Ca2Sn2O5Cl2 in I4/mmm was studied in r²SCAN+rVV10, where its magnetic moment per formula unit equals 0.00 μB. Within HSE06, Mg5Si2N6 in C222 is found to have a magnetic moment per formula unit of 0.00 μB.